Computed values

tetragonal Sr5GeSi2 in I4/mcm by DFT (r2SCAN) → wavelength of the reflectance dip 720 nm, reflectance at the dip minimum 36 %
hexagonal ZnRhSc in P-62m by DFT (r2SCAN) → wavelength of the reflectance dip 580 nm, reflectance at the dip minimum 44 %
MgSc6Te8 in Fm-3m by r2SCAN+rVV10 → wavelength of the reflectance dip 400 nm, reflectance at the dip minimum 30 %